Calculated properties

AlCa10O50Si10TaTi8 in P-1 / r²SCAN / silicon 3p occupation number per atom: 0.9 / occupied Si 3p band center relative to the valence band maximum: -4.16 eV / oxygen 2p occupation number per atom: 5.1 / occupied O 2p band center relative to the valence band maximum: -2.42 eV
Ir2Ni2V in C2/m / r²SCAN / vanadium 3d occupation number per atom: 3.9 / V 3d-band center vs. E_F (occupied states): -2.51 eV / nickel 3d occupation number per atom: 8.8 / Ni 3d-band center vs. E_F (occupied states): -2.12 eV / iridium 5d occupation number per atom: 7.9 / Ir 5d-band center vs. E_F (occupied states): -3.82 eV
L12 Ag3Au in Pm-3m / r²SCAN / silver 4d occupation number per atom: 9.9 / Ag 4d-band center vs. E_F (occupied states): -4.71 eV / gold 5d occupation number per atom: 9.8 / Au 5d-band center vs. E_F (occupied states): -4.33 eV
PtInGa in P-62m / r²SCAN / gallium 4s occupation number per atom: 1.2 / Ga 4s-band center vs. E_F (occupied states): -6.58 eV / gallium 4p occupation number per atom: 2.0 / Ga 4p-band center vs. E_F (occupied states): -4.32 eV